Computed values

r²SCAN+rVV10 predicts that BiSc$_{4}$Te$_{3}$ (space group I4/mmm, tetragonal) has a states at the Fermi level per eV per atom of its element (Bi 6s) of 0.007, a states at the Fermi level per eV per atom of its element (Bi 6p) of 0.099, a states at the Fermi level per eV per atom of its element (Sc 3d) of 1.08, a states at the Fermi level per eV per atom of its element (Te 5s) of 0.005 and a states at the Fermi level per eV per atom of its element (Te 5p) of 0.058. r²SCAN+U+rVV10 predicts that Rb$_{6}$Mn$_{2}$CrCl$_{12}$ (space group I4/mmm, tetragonal) has a states at the Fermi level per eV per atom of its element (Mn 3d) of 0.00, a states at the Fermi level per eV per atom of its element (Cr 3d) of 0.52 and a states at the Fermi level per eV per atom of its element (Cl 3p) of 0.014. r2SCAN meta-GGA predicts that AcIr$_{3}$Ge$_{2}$ (space group P6/mmm, hexagonal) has a states at the Fermi level per eV per atom of its element (Ac 6d) of 0.19, a states at the Fermi level per eV per atom of its element (Ac 5f) of 0.032, a states at the Fermi level per eV per atom of its element (Ir 5d) of 0.21, a states at the Fermi level per eV per atom of its element (Ge 4s) of 0.028 and a states at the Fermi level per eV per atom of its element (Ge 4p) of 0.12. r²SCAN+rVV10 gives Sb$_{8}$Se$_{3}$ (space group R-3m, rhombohedral) a states at the Fermi level per eV per atom of its element (Sb 5s) of 0.008, a states at the Fermi level per eV per atom of its element (Sb 5p) of 0.056 and a states at the Fermi level per eV per atom of its element (Se 4p) of 0.026. r2SCAN meta-GGA gives Sr$_{3}$Ga$_{3}$Al$_{2}$ (space group Cmcm, orthorhombic) a states at the Fermi level per eV per atom of its element (Sr 4d) of 0.27, a states at the Fermi level per eV per atom of its element (Ga 4s) of 0.025, a states at the Fermi level per eV per atom of its element (Ga 4p) of 0.34 and a states at the Fermi level per eV per atom of its element (Al 3p) of 0.18. r2SCAN meta-GGA predicts that Al$_{2}$CrS$_{4}$ (space group Imma, orthorhombic) has a states at the Fermi level per eV per atom of its element (Al 3p) of 0.021, a states at the Fermi level per eV per atom of its element (Cr 3d) of 0.23 and a states at the Fermi level per eV per atom of its element (S 3p) of 0.032. r2SCAN meta-GGA predicts that Sc$_{5}$PS$_{4}$ (space group Immm, orthorhombic) has a states at the Fermi level per eV per atom of its element (Sc 3d) of 0.80, a states at the Fermi level per eV per atom of its element (P 3p) of 0.082 and a states at the Fermi level per eV per atom of its element (S 3p) of 0.064. r2SCAN meta-GGA predicts that Cu$_{3}$SnSeS$_{3}$ (space group Cm, monoclinic) has a states at the Fermi level per eV per atom of its element (Cu 3d) of 0.59, a states at the Fermi level per eV per atom of its element (Sn 5s) of 0.012, a states at the Fermi level per eV per atom of its element (Sn 5p) of 0.045, a states at the Fermi level per eV per atom of its element (Se 4p) of 0.65 and a states at the Fermi level per eV per atom of its element (S 3p) of 0.45. r2SCAN meta-GGA gives ScPdSn$_{2}$ (space group P4/mmm, tetragonal) a states at the Fermi level per eV per atom of its element (Sc 3d) of 0.74, a states at the Fermi level per eV per atom of its element (Pd 4d) of 0.27, a states at the Fermi level per eV per atom of its element (Sn 5s) of 0.062 and a states at the Fermi level per eV per atom of its element (Sn 5p) of 0.30. r2SCAN meta-GGA gives Ca$_{7}$Pt$_{4}$Sn$_{13}$ (space group P4/m, tetragonal) a states at the Fermi level per eV per atom of its element (Ca 3d) of 0.32, a states at the Fermi level per eV per atom of its element (Pt 5d) of 0.28, a states at the Fermi level per eV per atom of its element (Sn 5s) of 0.062 and a states at the Fermi level per eV per atom of its element (Sn 5p) of 0.42. r2SCAN meta-GGA predicts that ScCo2CP (space group Cmcm) has a states at the Fermi level per eV per atom of its element (Sc 3d) of 0.70, a states at the Fermi level per eV per atom of its element (Co 3d) of 0.99, a states at the Fermi level per eV per atom of its element (C 2p) of 0.40 and a states at the Fermi level per eV per atom of its element (P 3p) of 0.19. r2SCAN meta-GGA gives Ca$_{3}$MgRh$_{8}$ (space group R3m, rhombohedral) a states at the Fermi level per eV per atom of its element (Ca 3d) of 0.12 and a states at the Fermi level per eV per atom of its element (Rh 4d) of 1.45. r2SCAN meta-GGA predicts that Ca$_{2}$RhSn$_{8}$ (space group P4/mmm, tetragonal) has a states at the Fermi level per eV per atom of its element (Ca 3d) of 0.17, a states at the Fermi level per eV per atom of its element (Rh 4d) of 0.24, a states at the Fermi level per eV per atom of its element (Sn 5s) of 0.048 and a states at the Fermi level per eV per atom of its element (Sn 5p) of 0.21. r2SCAN meta-GGA predicts that MgAu$_{3}$Sn (space group Pmmn, orthorhombic) has a states at the Fermi level per eV per atom of its element (Au 5d) of 0.076, a states at the Fermi level per eV per atom of its element (Sn 5s) of 0.098 and a states at the Fermi level per eV per atom of its element (Sn 5p) of 0.52. r2SCAN meta-GGA gives CaAlGe (space group P-6m2) a states at the Fermi level per eV per atom of its element (Ca 3d) of 0.32, a states at the Fermi level per eV per atom of its element (Al 3p) of 0.14, a states at the Fermi level per eV per atom of its element (Ge 4s) of 0.020 and a states at the Fermi level per eV per atom of its element (Ge 4p) of 0.14. r2SCAN meta-GGA gives Y$_{3}$Cu$_{2}$Ga$_{7}$ (space group R-3m, rhombohedral) a states at the Fermi level per eV per atom of its element (Y 4d) of 0.65, a states at the Fermi level per eV per atom of its element (Cu 3d) of 0.057, a states at the Fermi level per eV per atom of its element (Ga 4s) of 0.023 and a states at the Fermi level per eV per atom of its element (Ga 4p) of 0.16. r2SCAN meta-GGA gives Ca$_{2}$Pt$_{4}$CuP$_{3}$ (space group P-4m2, tetragonal) a states at the Fermi level per eV per atom of its element (Ca 3d) of 0.26, a states at the Fermi level per eV per atom of its element (Pt 5d) of 0.39, a states at the Fermi level per eV per atom of its element (Cu 3d) of 0.13 and a states at the Fermi level per eV per atom of its element (P 3p) of 0.40. r²SCAN+rVV10 predicts that CuSnSbTe$_{3}$ (space group P2$_{1}$/m, monoclinic) has a states at the Fermi level per eV per atom of its element (Te 5p) of 0.16. r²SCAN+rVV10 predicts that BaIn3Bi (space group I4mm) has a states at the Fermi level per eV per atom of its element (Ba 5d) of 0.26, a states at the Fermi level per eV per atom of its element (In 5s) of 0.12, a states at the Fermi level per eV per atom of its element (In 5p) of 0.25, a states at the Fermi level per eV per atom of its element (Bi 6s) of 0.041 and a states at the Fermi level per eV per atom of its element (Bi 6p) of 0.34. r2SCAN meta-GGA gives Ba$_{2}$Al$_{3}$ (space group C2/c, monoclinic) a states at the Fermi level per eV per atom of its element (Ba 5d) of 0.49 and a states at the Fermi level per eV per atom of its element (Al 3p) of 0.32. r2SCAN meta-GGA gives Hf$_{5}$Bi (space group Cmmm, orthorhombic) a states at the Fermi level per eV per atom of its element (Hf 5d) of 1.17, a states at the Fermi level per eV per atom of its element (Bi 6s) of 0.043 and a states at the Fermi level per eV per atom of its element (Bi 6p) of 0.13. r2SCAN meta-GGA predicts that SrMgAl (space group Imm2, orthorhombic) has a states at the Fermi level per eV per atom of its element (Sr 4d) of 0.60 and a states at the Fermi level per eV per atom of its element (Al 3p) of 0.45. r2SCAN meta-GGA gives CaIrP (space group I4$_{1}$md, tetragonal) a states at the Fermi level per eV per atom of its element (Ca 3d) of 0.22, a states at the Fermi level per eV per atom of its element (Ir 5d) of 0.59 and a states at the Fermi level per eV per atom of its element (P 3p) of 0.41. r2SCAN meta-GGA predicts that Sc$_{3}$ZrN$_{4}$ (space group Cmmm, orthorhombic) has a states at the Fermi level per eV per atom of its element (Sc 3d) of 0.21, a states at the Fermi level per eV per atom of its element (Zr 4d) of 0.32 and a states at the Fermi level per eV per atom of its element (N 2p) of 0.052. r2SCAN meta-GGA gives MgPd$_{4}$Zn (space group C2/m, monoclinic) a states at the Fermi level per eV per atom of its element (Pd 4d) of 0.23 and a states at the Fermi level per eV per atom of its element (Zn 3d) of 0.007. r2SCAN meta-GGA predicts that MgNiRh4Al2 (space group P4/mmm) has a states at the Fermi level per eV per atom of its element (Ni 3d) of 0.52, a states at the Fermi level per eV per atom of its element (Rh 4d) of 0.30 and a states at the Fermi level per eV per atom of its element (Al 3p) of 0.12. r2SCAN meta-GGA gives ScCo$_{2}$B$_{2}$C (space group I4/mmm, tetragonal) a states at the Fermi level per eV per atom of its element (Sc 3d) of 0.13, a states at the Fermi level per eV per atom of its element (Co 3d) of 0.85, a states at the Fermi level per eV per atom of its element (B 2p) of 0.047 and a states at the Fermi level per eV per atom of its element (C 2p) of 0.064. r2SCAN meta-GGA gives TaMoAu (space group P2$_{1}$/m, monoclinic) a states at the Fermi level per eV per atom of its element (Ta 5d) of 1.03, a states at the Fermi level per eV per atom of its element (Mo 4d) of 0.57 and a states at the Fermi level per eV per atom of its element (Au 5d) of 0.12. r2SCAN meta-GGA gives Cu3(PF6)F6 (space group Im-3m) a states at the Fermi level per eV per atom of its element (Cu 3d) of 2.12, a states at the Fermi level per eV per atom of its element (P 3p) of 0.025 and a states at the Fermi level per eV per atom of its element (F 2p) of 0.13. r2SCAN meta-GGA predicts that V$_{2}$Co$_{3}$B$_{2}$ (space group Cmmm, orthorhombic) has a states at the Fermi level per eV per atom of its element (V 3d) of 0.77, a states at the Fermi level per eV per atom of its element (Co 3d) of 0.66 and a states at the Fermi level per eV per atom of its element (B 2p) of 0.048. r2SCAN meta-GGA predicts that LaMg2Ga6 (space group Immm) has a states at the Fermi level per eV per atom of its element (La 5d) of 0.58, a states at the Fermi level per eV per atom of its element (La 4f) of 0.11, a states at the Fermi level per eV per atom of its element (Ga 4s) of 0.030 and a states at the Fermi level per eV per atom of its element (Ga 4p) of 0.30. r2SCAN meta-GGA predicts that IrNb$_{4}$S$_{8}$ (space group P6$_{3}$/mmc, hexagonal) has a states at the Fermi level per eV per atom of its element (Ir 5d) of 0.40, a states at the Fermi level per eV per atom of its element (Nb 4d) of 0.41 and a states at the Fermi level per eV per atom of its element (S 3p) of 0.095.